compound	symmetry	theory	r2SCAN gap with SOC [eV]
CsNaSiH<sub>6</sub>	P312	r2SCAN + SOC	2.37
MgN2I2	C2/m	r2SCAN + SOC	3.80